First-principles data

r2SCAN meta-GGA gives AuAgMg in No. 44 a ρλ product along the least favorable axis of 9.88 ×10⁻¹⁶ Ω m². r2SCAN meta-GGA predicts that ordered CaZn2Ge0.5Si1.5 in No. 115 has a ρλ product along the least favorable axis of 124 ×10⁻¹⁶ Ω m². r²SCAN+rVV10 gives Ta4Cr2PdSe12 in No. 12 a ρλ product along the least favorable axis of 295 ×10⁻¹⁶ Ω m² and a current spin polarisation P of -36 %. r²SCAN+rVV10 predicts that BiLa5Sb4 in No. 71 has a ρλ product along the least favorable axis of 222 ×10⁻¹⁶ Ω m². r²SCAN+rVV10 predicts that Au4Ba2GeSb3 in No. 115 has a ρλ product along the least favorable axis of 48.7 ×10⁻¹⁶ Ω m².